First-principles data

formula, method, remark, result
R-3m Tl2O(0001) on R-3c Al2O3(0001), r²SCAN+rVV10 with HSE06 band edges, -, VBM of Tl2O relative to Al2O3 2.19 eV; CBM of Tl2O relative to Al2O3 -5.04 eV
F-43m GaP(110) on Pbam Pb3O4(100), r²SCAN+rVV10 with HSE06 band edges, -, VBM of GaP relative to Pb3O4 0.48 eV; CBM of GaP relative to Pb3O4 0.95 eV
InN (10-10)/TiP2S6 (100) interface, r²SCAN+rVV10 with HSE06 band edges, -, VBM of InN relative to TiP2S6 0.40 eV; CBM of InN relative to TiP2S6 -1.24 eV
I4/mmm Ba3In2O6(001) on Fm-3m PbS(100), r²SCAN+rVV10 with HSE06 band edges, -, VBM of Ba3In2O6 relative to PbS -2.26 eV; CBM of Ba3In2O6 relative to PbS -0.592 eV
Al4CO4 (010)/monoclinic Ga2O3 (100) interface, r²SCAN+rVV10 with HSE06 band edges, -, VBM of Al4CO4 relative to Ga2O3 -0.0543 eV; CBM of Al4CO4 relative to Ga2O3 0.987 eV
I41/amd TiO2(101) on I-42d CuGaS2(110), r²SCAN+rVV10 with HSE06 band edges, -, VBM of TiO2 relative to CuGaS2 -2.71 eV; CBM of TiO2 relative to CuGaS2 -1.31 eV
F-43m ScNiBi(110) on Fm-3m MgO(100), r²SCAN+rVV10 with HSE06 band edges, -, VBM of ScNiBi relative to MgO 4.17 eV; CBM of ScNiBi relative to MgO -2.32 eV
Pm-3m Ca3BiN(110) on Pnma LaYO3(100), r²SCAN+rVV10 with HSE06 band edges, -, VBM of Ca3BiN relative to LaYO3 4.58 eV; CBM of Ca3BiN relative to LaYO3 -1.07 eV
CdTe (100)/HgCdTe2 (001) [zincblende (100)] interface, r²SCAN+rVV10 with HSE06 band edges, -, VBM of CdTe relative to HgCdTe2 -0.210 eV; CBM of CdTe relative to HgCdTe2 0.649 eV
Gd2Ti2O7 (100)/hexagonal CdSe (11-20) interface, r²SCAN+rVV10 with HSE06 band edges, 4f levels left out, VBM of Gd2Ti2O7 relative to CdSe -1.40 eV; CBM of Gd2Ti2O7 relative to CdSe 1.63 eV
R-3m GaGeTe(0001) on Pm-3m BaSnO3(100), r²SCAN+rVV10 with HSE06 band edges, -, VBM of GaGeTe relative to BaSnO3 1.79 eV; CBM of GaGeTe relative to BaSnO3 0.00670 eV
InSb (100)/BiF3 (010) interface, r²SCAN+rVV10 with HSE06 band edges, -, VBM of InSb relative to BiF3 4.45 eV
GdAlO3 (100)/tetragonal GeO2 (100) interface, r²SCAN+rVV10 with HSE06 band edges, 4f levels left out, VBM of GdAlO3 relative to GeO2 0.187 eV; CBM of GdAlO3 relative to GeO2 3.27 eV
Ba4Ta2O9 (10-10)/BaSnO3 (110) interface, r²SCAN+rVV10 with HSE06 band edges, -, VBM of Ba4Ta2O9 relative to BaSnO3 2.11 eV; CBM of Ba4Ta2O9 relative to BaSnO3 5.13 eV
Fd-3m Lu2Ti2O7(110) on Pbam Pb3O4(100), r²SCAN+rVV10 with HSE06 band edges, -, VBM of Lu2Ti2O7 relative to Pb3O4 -0.721 eV; CBM of Lu2Ti2O7 relative to Pb3O4 1.81 eV
I-42d AgAlTe2(110) on R-3 BaSnF6(01-12), r²SCAN+rVV10 with HSE06 band edges, -, VBM of AgAlTe2 relative to BaSnF6 5.54 eV; CBM of AgAlTe2 relative to BaSnF6 -0.25 eV
BaSe (100)/BaSe3 (001) interface, r²SCAN+rVV10 with HSE06 band edges, -, VBM of BaSe relative to BaSe3 0.723 eV; CBM of BaSe relative to BaSe3 1.53 eV
SrWO4 (001)/AlInP2 (001) [zincblende (100)] interface, r²SCAN+rVV10 with HSE06 band edges, -, VBM of SrWO4 relative to AlInP2 -3.72 eV; CBM of SrWO4 relative to AlInP2 0.04 eV
CuAlS2 (110)/Mg3Nb6O11 (11-20) interface, r²SCAN+rVV10 with HSE06 band edges, -, VBM of CuAlS2 relative to Mg3Nb6O11 -1.05 eV; CBM of CuAlS2 relative to Mg3Nb6O11 0.907 eV
Si3Ge (112) [diamond structure (110)]/CuAlS2 (110) interface, r²SCAN+rVV10 with HSE06 band edges, not checked against measurements, VBM of Si3Ge relative to CuAlS2 1.70 eV
Ca2ZnN2 (001)/tetragonal BaTiO3 (100) interface, r²SCAN+rVV10 with HSE06 band edges, -, VBM of Ca2ZnN2 relative to BaTiO3 1.67 eV; CBM of Ca2ZnN2 relative to BaTiO3 -0.0160 eV
trigonal Si3N4 (10-10)/LaCuOS (102) interface, r²SCAN+rVV10 with HSE06 band edges, -, VBM of Si3N4 relative to LaCuOS -1.75 eV; CBM of Si3N4 relative to LaCuOS 1.53 eV
GaS (0001)/LiC (011) interface, r²SCAN+rVV10 with HSE06 band edges, -, VBM of GaS relative to LiC 0.0242 eV; CBM of GaS relative to LiC -2.34 eV
"InGaP2 (100) [zincblende (110)]/Si (110) interface, lattice match 3", r²SCAN+rVV10 with dielectric-dependent hybrid r²SCAN band edges, not checked against measurements, VBM of InGaP2 relative to Si -0.26 eV; CBM of InGaP2 relative to Si 0.52 eV
Pnma GeS(100) on F-43m NbRuSb(110), r²SCAN+rVV10 with HSE06 band edges, -, VBM of GeS relative to NbRuSb -0.55 eV; CBM of GeS relative to NbRuSb 0.15 eV
"P-3m1 ZrSe2(0001) on P42/mnm MgF2(100), fit 2", r²SCAN+rVV10 with HSE06 band edges, -, VBM of ZrSe2 relative to MgF2 5.68 eV; CBM of ZrSe2 relative to MgF2 -3.11 eV
R-3m KPrS2(0001) on R3m MoS2(0001), r²SCAN+rVV10 with HSE06 band edges, 4f levels left out, VBM of KPrS2 relative to MoS2 0.82 eV; CBM of KPrS2 relative to MoS2 2.49 eV
InP (110)/InGaAs2 (100) [zincblende (110)] interface, r²SCAN+rVV10, not checked against measurements, VBM of InP relative to InGaAs2 -0.45 eV; CBM of InP relative to InGaAs2 0.37 eV
TlI (111)/NaHoS2 (0001) interface, r²SCAN+rVV10 with HSE06 band edges, 4f levels left out, VBM of TlI relative to NaHoS2 0.39 eV
ZnO2H2 (101)/ferroelectric orthorhombic HfO2 (100) interface, r²SCAN+rVV10 with HSE06 band edges, -, VBM of ZnO2H2 relative to HfO2 -0.03 eV; CBM of ZnO2H2 relative to HfO2 -1.15 eV
ZnTiO3 (0001)/TlI (010) interface, r²SCAN+rVV10 with HSE06 band edges, -, VBM of ZnTiO3 relative to TlI -1.99 eV
R3m GeTe(11-20) on I-42d CuAlS2(110), r²SCAN+rVV10 with HSE06 band edges, -, VBM of GeTe relative to CuAlS2 1.05 eV; CBM of GeTe relative to CuAlS2 -1.38 eV